Calculated properties

r²SCAN gives the (10-10) surface of K2HfSi3O9 (P63/m) a γ_surf of 0.9 J/m2.